formula, space group, case, theory, remark, result
2H-AlCuO2, -, native oxygen interstitial, hybrid DFT (HSE06), -, (1+/0) level relative to the valence band maximum 0.55 eV; donor ionization energy (1+/0) 2.94 eV; acceptor ionization energy (0/1-) 1.95 eV; (0/1-) level's depth below the conduction band minimum 1.55 eV; (1-/2-) level relative to the valence band maximum 2.35 eV; (1-/2-) level's depth below the conduction band minimum 1.15 eV
Al3Ir, "P6_3/mmc, no. 194", -, DFT (r2SCAN), -, net magnetic moment μ 0.00 μB/atom
HfTaGe, Pnma, -, DFT (r2SCAN), -, real part of the dielectric constant at a wavelength of 633 nm 3.6; ε″(633 nm) 21
CsNaPo, P4/nmm, -, r2SCAN+rVV10, -, average volume per atom 42.1 A^3/atom
ordered Ta0.5Nb0.5W2Mo5, "P4/mmm, no. 123", -, DFT-PBEsol, -, D(E) averaged from about 0.4 eV below to about 0.4 eV above E_F 0.490 states/eV per atom; VRH shear modulus G 137.9 GPa; Young's modulus (Voigt–Reuss–Hill average) 356.2 GPa; maximum zone-centre vibrational frequency of the computational cell 281.3 1/cm; ΔH_mix relative to NbW2Mo5 (I4/mmm) and TaW2Mo5 (I4/mmm) -0.221 meV per atom; isotropic Poisson ratio (VRH) 0.291
MoSSe, "P-3m1, no. 164", selenium monovacancy, hybrid DFT (HSE06), -, acceptor ionization energy (0/1-) 0.77 eV; (0/1-) level's depth below the conduction band minimum 0.49 eV
Ag2SiF6, C2/m, holes, r2SCAN + SOC, "The holes are so heavy that they may hop rather than move in bands, which the calculation assumes", peak relaxation-time-normalized power factor at room temperature 8.4 ×10¹⁰ W/(m K² s); peak relaxation-time-normalized power factor at 600 K 8.3 ×10¹⁰ W/(m K² s); peak relaxation-time-normalized power factor at 900 K 7.3 ×10¹⁰ W/(m K² s)
GePbPt5, "P4/mmm, no. 123", -, hybrid DFT (HSE06), -, bulk elastic modulus 199 GPa
Ca4GeP, P4/mmm, "Cd substituting for Ca, 1 in 16", hybrid DFT (HSE06), -, D(E) averaged from about 0.4 eV below to about 0.4 eV above E_F 0.362 states/eV per atom
CaLa4Se5, "I4/m, no. 87", -, r2SCAN+rVV10, -, absorptive part ε_2 of the interband dielectric function averaged from 800 to 2500 nm 6.4
Br6I3KRb2, "C2/m, no. 12", -, DFT (LDA), doubtful: it includes the strain energy of another functional's geometry, formation energy -1.23 eV per atom
S3Sb2, "C2/m, no. 12", -, HSE06 + SOC, -, "S (undoped, τ ∝ 1/DOS, 900 K) -814 μV K⁻¹"
Hf3O, "R-3c, no. 167", -, MACE-MPA-0 (machine-learned potential), -, formation energy -1.44 eV per atom
Cl3I3SeTl8, "R-3m, no. 166", -, r2SCAN+rVV10, -, V_zz(Se) -1.82 ×10²¹ V/m²; η_Q(Se) 0.00; V_zz(I) 9.22 ×10²¹ V/m²; η_Q(I) 0.16; magnitude of e²qQ/h at the I site 153 MHz; max. NQR freq. (I) 45.7 MHz
Al3PdTi2, "R-3m, no. 166", -, r2SCAN-L, -, net magnetic moment μ 0.35 μB/atom
FeNbSi, "P2_1/m, no. 11", -, DFT (r2SCAN), -, net magnetic moment μ 0.00 μB/atom